At the r2SCAN meta-GGA level, Sm3BeCrS7 [P63] shows an electron effective mass for density of states calculations of 5.1 m0, a NC (300 K) of 2.9e+20 cm^-3, a CB1–CB2 separation within the CBM spin channel of 0.00 eV, an effective mass (holes) of 1.0 m0, a m*_DOS,h of 1.2 m0 and a valence band effective density of states Nv at 300 K of 3.2e+19 cm^-3.